r2SCAN+rVV10 run on ordered In0.25Ga0.75Se (P6_3mc, hexagonal) (remark: without LO-TO splitting) finished: highest Γ-point phonon frequency = 303 1/cm
r2SCAN+rVV10 run on In2Sn3F8 (C2/c, monoclinic) (remark: without LO-TO splitting) finished: highest Γ-point phonon frequency = 466 1/cm